Computed values

1. Cu5Al9TiS20 [#12]: r²SCAN total spin moment 0.00 μB per formula unit
2. KAuPo [#129]: r2SCAN+rVV10 total spin moment 0.00 μB per formula unit
3. B4P4N4Se3 [#8]: r²SCAN total spin moment 0.00 μB per formula unit
4. Na2(NO3)I [#155]: r²SCAN total spin moment 0.00 μB per formula unit
5. KSbS3 [#15]: r2SCAN+rVV10 total spin moment 0.00 μB per formula unit
6. MnNi3 [#194]: HISS total spin moment 6.10 μB per formula unit
7. InGa3Se4 [Pm]: r2SCAN+rVV10 total spin moment 0.00 μB per formula unit
8. Ni2WO6 [#136]: PBE+U (remark: other calculations of this phase find no net moment) total spin moment 2.01 μB per formula unit
9. ytterbium dibromide [#164]: r2SCAN+rVV10 total spin moment 0.00 μB per formula unit
10. Co3Ni5 [P4/mmm]: HSE (remark: another spin order may be lower) total spin moment 9.27 μB per formula unit
11. VMnCo4Ge2 [I41/amd]: r²SCAN total spin moment 8.0 μB per formula unit
12. SrCa5W2O12 [#146]: HSE total spin moment 0.00 μB per formula unit
13. Sr2PdSiC6 [P-6m2]: GGA-PBEsol total spin moment 0.00 μB per formula unit
14. nickel(II) tellurite [#62]: r²SCAN total spin moment 0.00 μB per formula unit
15. YRh3B2 [#191]: GGA-PBE total spin moment 0.00 μB per formula unit
16. RaS [Cmcm]: rev-vdW-DF2 total spin moment 0.00 μB per formula unit